DFT results

With DFT (LDA), we obtain for tetragonal MgLiP (magnesium lithium phosphide) (P4/nmm) a heat of formation of -0.74 eV/atom.

Calculations on delafossite silver aluminate (R3̄m) (-1.6% isotropic strain within the (0001) plane) with DFT-PBEsol yield a frequency of the lowest Γ-point optical mode (negative values denote imaginary frequencies) of 95.37 1/cm, a mean κ_lat (T = 300 K) of 55.50 W m-1 K-1, a lattice thermal conductivity perpendicular to the c axis at 300 K of 61.54 W m-1 K-1, a lattice contribution to the c-axis thermal conductivity at 300 K of 43.42 W m-1 K-1 and a directionally averaged lattice thermal conductivity at 300 K without isotope scattering of 56.23 W m-1 K-1.

Calculations on interstitial O in cubic BaSnO3 (Pm-3m) with DFT-HSE06 yield a zero-phonon transition energy for electron capture by the q = +1 defect of 1.95 eV, a dFC (electron capture, initial charge state +1) of 1.10 eV, a ⟨ħω⟩ (e⁻ capture, initial q = +1) of 105 meV, a lower bound on the electron–phonon coupling strength (Huang–Rhys S) for electron capture at defect charge +1 of 10.5, a classical barrier for nonradiative electron capture in the +1 charge state of 0.16 eV and a luminescence peak if a centre of charge +1 captures an electron radiatively of 0.85 eV.

Calculations on cubic Cs₂TlIrF₆ (cesium thallium iridium fluoride) (Fm3̄m) with DFT-r2SCAN yield a dNN(Ir–F) of 2.02 Å, a dNN(Tl–F) of 2.62 Å and a dNN(Cs–F) of 3.30 Å.

Calculations on Mg3TeO6 (R-3) with DFT-r2SCAN yield a conduction-band effective mass parallel to the ab plane of 0.44 m_e and an electron effective mass along c of 0.49 m_e.

Calculations on CoSnTeO6 (P-31c) with r²SCAN+U yield a convex hull distance ΔE_hull of 63 meV per atom, a volumetric mass density of 6.35 g cm⁻³ and a formation enthalpy with spin-orbit coupling of -1.421 eV/atom.

Calculations on Na5At4Cl (I4/mmm) with r²SCAN+rVV10 yield a convex hull distance ΔE_hull of 39 meV per atom, a volumetric mass density of 4.93 g cm⁻³ and a formation enthalpy with spin-orbit coupling of -1.305 eV/atom.

Calculations on a N(Se) center in monoclinic PdGeSeS₂ (C2/m) with r²SCAN+rVV10 with HSE06 band edges yield a (+/0) CTL above the VBM of 0.07 eV, a (+/0) CTL below the CBM of 1.97 eV, a (0/-) CTL above the VBM of 1.34 eV and a (0/-) CTL below the CBM of 0.70 eV.

With r²SCAN+rVV10, we obtain for monoclinic AgAuCl₆ (silver gold chloride) (C2/m) an Ag 4d PDOS per atom integrated over occupied states of 9.8, an occupied Ag 4d band centre relative to the VBM of -2.68 eV, an Au 5d PDOS per atom integrated over occupied states of 9.0, an occupied Au 5d band centre relative to the VBM of -4.38 eV, a Cl 3p PDOS per atom integrated over occupied states of 5.3 and an occupied Cl 3p band centre relative to the VBM of -2.75 eV.

With r²SCAN with spin–orbit coupling, we obtain for rhombohedral TiVSe₃ (titanium vanadium selenide) (R3̄) a local orbital moment on Ti for spin quantisation along the c axis of -0.002 μB, a local orbital moment on V for spin quantisation along the c axis of -0.019 μB, a Ti orbital moment for magnetization along the a axis of 0.001 μB and a V orbital moment for magnetization along the a axis of -0.018 μB.

Calculations on Mg2NiAg (Fm-3m) with PET-OMAD-S (machine-learned potential) yield a polycrystalline P-wave velocity of 4.549 km/s, a polycrystalline transverse sound velocity of 2.247 km/s and a Debye temperature from elastic constants of 300.2 K.

With r²SCAN+U+rVV10, we obtain for Cs3MnCl7 (P4/mbm) a magnetic moment per atom of 0.27 Bohr magnetons per atom.

Calculations on a F(O) center in anorthite (CAS2) (P1̄) (Wyckoff position 2i (0.01, 0.07, 0.33), at the chemical potential limit that most favours the defect) with r²SCAN with HSE06 band edges yield an E_form (EF at midgap) of 0.45 eV.

Calculations on Ba on GaAs(110) with DFT-r2SCAN yield an interfacial energy per unit area (γ_int) of -2.13 J m⁻².

With DFT-r2SCAN, we obtain for orthorhombic HfTiNi intermetallic (Cmcm) an elastic constant C44 of 34.0 GPa, an elastic constant C55 of 76.4 GPa and an elastic constant C66 of 41.9 GPa.

With DFT-r2SCAN, we obtain for monoclinic Sr₂CoB₂O₆ (C2/m) (+3% isotropic strain within the (001) plane) a magnetic moment per atom of 0.27 Bohr magnetons per atom.

Calculations on orthorhombic Cd₂OS (Cmc2₁) with r²SCAN shifted to the HSE06 gap yield a n∞ of 2.42, a high-frequency dielectric constant of 5.88, a n(589 nm) of 2.54, a Δn(λ → ∞) of 0.061, an optical anisotropy Δn (589 nm) of 0.200 and an optical absorption edge at 1 μm⁻¹ (direct transitions only) of 1.28 eV.

Calculations on tetragonal ZrTi₂Ir₃ intermetallic (P4/mmm) with DFT-r2SCAN yield an optical dielectric constant (real part, 633 nm) of 15 and an ε2 at 633 nm of 33.

With DFT-r2SCAN, we obtain for monoclinic Tl₂PuO₂F₄ (C2/m) a me* along b of 33 m_e.

Calculations on C15 NbCr₂ with DFT-r2SCAN yield an average linear thermal expansion coefficient at 100 K of 2.9 ppm/°C, an average linear thermal expansion coefficient at 200 K of 5.0 ppm/°C, an average linear thermal expansion coefficient at 300 K of 5.6 ppm/°C, an average linear thermal expansion coefficient at 400 K of 5.9 ppm/°C, an average linear thermal expansion coefficient at 500 K of 6.0 ppm/°C and an average linear thermal expansion coefficient at 700 K of 6.1 ppm/°C.

With DFT-r2SCAN, we obtain for Th3P4-type Nd₃S₄ a volumetric mass density of 5.87 g cm⁻³, a ΔE vs. competing phases of 39 meV per atom and a density of states at the Fermi energy of 0.69 per eV per atom. As measured, it has a density of 6.02 g/cm³ (x-ray).

With DFT-r2SCAN, we obtain for cubic Sr₄MgRh₃O₁₂ (strontium magnesium rhodium oxide) (Im3̄m) an elastic constant C11 of 244 GPa, an elastic constant C12 of 106 GPa and an elastic constant C44 of 79.0 GPa.

Calculations on a V(F) center in monoclinic sulfur hexafluoride (atomic position 4i: 0.07, 0, 0.29) with r²SCAN+rVV10 with HSE06 band edges yield a free-to-bound emission linewidth at 300 K (electron capture in charge state +1) of 1.12 eV.

With DFT-r2SCAN, we obtain for Rh2IrGe4 (C2/m) a DOS(EF) (with SOC) of 0.35 per eV per atom.

Calculations on hexagonal SrTmSi₄N₇ (P6₃mc) with DFT-r2SCAN (remark: 4f levels left out) yield a convex hull distance ΔE_hull of 0.0 meV per atom and a volumetric mass density of 5.13 g cm⁻³.

With DFT-r2SCAN, we obtain for tetragonal ordered Ta₀.₂₅Nb₀.₇₅Ru (001) (P4/mmm) (a half layer of Nb termination above Ru) a surface energy per unit area of 2.63 J m⁻².

Calculations on BaNi2In (P63/mmc) with DFT-r2SCAN yield an elastic shear modulus of 21.0 GPa, a Young's modulus E of 56.4 GPa, a Poisson's ratio ν of 0.34, a volumetric mass density of 6.57 g cm⁻³, a bulk modulus of elasticity of 57.0 GPa and a universal anisotropy factor AU of 1.7.

Calculations on Zr2MoPd (P4/mmm) with DFT-r2SCAN yield an elastic shear modulus of 45.8 GPa, a Young's modulus E of 125 GPa, a Poisson's ratio ν of 0.36, a volumetric mass density of 8.62 g cm⁻³, a bulk modulus of elasticity of 151 GPa and a universal anisotropy factor AU of 0.53.

Calculations on tetragonal TiNb₂WCo₂ intermetallic (I4mm) with optB86b-vdW yield a density of states within about 0.4 eV of the Fermi energy of 1.123 states/eV per atom.

Calculations on MgBeZn2S4 (P3m1) with DFT-r2SCAN yield a frequency of the lowest Γ-point optical mode (negative values denote imaginary frequencies) of 59.00 1/cm.

Calculations on orthorhombic Ca₅TaN₅ (calcium tantalum nitride) (Pbcm) (600 K) with DFT-r2SCAN yield a κph ∥ a of 2.1 W m-1 K-1, a lattice thermal conductivity κl in the b direction of 2.1 W m-1 K-1 and a c-axis phonon thermal conductivity kph of 2.7 W m-1 K-1.

With DFT-r2SCAN, we obtain for YCuMgSe3 (P21/m) a frequency of the highest phonon mode of 281 1/cm, a highest longitudinal-optic mode frequency at the Brillouin zone centre of 278 1/cm, an average phonon frequency of 146 1/cm, a Debye temperature θD from the average phonon frequency of 280 K, a widest gap in the phonon density of states of 0 1/cm and a zero-point energy correction of 27.2 meV per atom.